formula, symmetry, theory, result
tetragonal AlAu2InTe4, "I-42m, #121", PET-OMat-S (machine-learned potential), conventional cell volume 523.3 Å³; number of formula units Z 2; volume per atom 32.71 Å³
trigonal CoPd, "P3m1, #156", SevenNet-0 (machine-learned potential), unit cell volume 108.4 Å³; number of atoms in the cell 8; volume per atom 13.55 Å³
rhombohedral CGaTi2, "R3m, #160", vdW-DF2, volume of the conventional unit cell (hexagonal axes) 175.3 Å³; number of formula units Z 3
tetragonal AuNb8, "I4/mmm, #139", HSE06 hybrid DFT, unit-cell volume 319.5 Å³; number of formula units Z 2
rhombohedral BiLa5Sb4, "R-3m, #166", r2SCAN+rVV10, conventional cell volume (hexagonal axes) 1054 Å³; number of atoms in the cell 30
monoclinic CrP2, "C2/m, #12", DFT (PBEsol), volume of the unit cell 147.0 Å³; number of atoms in the cell 12
trigonal C6SiTi5, "P31m, #157", DFT (PBEsol), cell volume 137.9 Å³; number of formula units Z 1
Ruddlesden-Popper HfO4Sr2, -, DFT (PBE), unit cell volume (Z = 2) 219.3 Å³; volume per atom 15.67 Å³
orthorhombic MoTi, "Cmmm, #65", SevenNet-0 (machine-learned potential), volume of the conventional unit cell 64.22 Å³; number of atoms in the cell 4
rhombohedral Ga2O4Zn, "R-3, #148", r2SCAN meta-GGA, unit cell volume (hexagonal axes) 1654 Å³; number of formula units Z 18; volume per atom 13.13 Å³
trigonal Cl6Li2U, "P-31c, #163", r2SCAN+rVV10, cell volume V 431.3 Å³; number of formula units Z 2
rhombohedral Br4Cs6O, "R-3c, #167", PET-OMAD-S (machine-learned potential), volume of the unit cell (hexagonal axes) 2726 Å³; number of formula units Z 6
NbMoSi2, P3m1, HSE12s, volume of the unit cell 121.6 Å³; number of atoms in the cell 8
fluorite CdF2, Fm-3m, rev-vdW-DF2, unit cell volume 159.7 Å³; number of formula units Z 4
tetragonal FeTi2, "I4/mmm, #139", MACE-MPA-0 (machine-learned potential), cell volume V 85.72 Å³; number of atoms in the cell 6; volume per atom 14.29 Å³
Fe3Al2Si3O12, Ia-3d, "r2SCAN+U, at 300 K with vibrations", unit-cell volume (160 atoms) 1557 Å³
EuLiSF, P4/nmm, HSE06 hybrid DFT, unit cell volume 139.2 Å³; number of formula units Z 2; volume per atom 17.40 Å³
(NO2)IrF6, Cmmm, r2SCAN+rVV10, cell volume 249.0 Å³; number of formula units Z 2
AuZn3, Pm-3m, r2SCAN meta-GGA, conventional cell volume (Z = 1) 59.27 Å³
In3GaSe4, Cm, SevenNet-0+D3(BJ) (machine-learned potential), unit cell volume 456.9 Å³; number of formula units Z 2; volume per atom 28.55 Å³
orthorhombic Cd3SeTe2, "Imm2, #44", r2SCAN meta-GGA, conventional cell volume (Z = 2) 396.3 Å³
orthorhombic Ta3Zn2Zr, "Fmm2, #42", PET-OMat-S (machine-learned potential), cell volume V 422.0 Å³; number of formula units Z 4; volume per atom 17.58 Å³
CaC4O4, I41/amd, DFT (PBEsol), volume of the conventional unit cell (36 atoms) 484.8 Å³
SnSi2Ge3, I-4m2, DFT (PBE), unit cell volume (Z = 2) 294.1 Å³